Computed values

1. Cd<sub>3</sub>Au<sub>5</sub>Ca<sub>4</sub> (space group Pm): DFT (r2SCAN) volume of the unit cell 277.3 Å³, number of atoms in the cell 12